DFT results

AlB<sub>2</sub>Co<sub>5</sub>Zr<sub>2</sub> (No. 127) was studied in r²SCAN, where its energy above hull equals 22 meV/atom, its cohesive energy equals 5.60 eV/atom, its states at Fermi level equals 0.33 per eV per atom, its unenhanced Sommerfeld coefficient equals 7.7 mJ/(mol K²) and its density equals 7.60 g/cm³.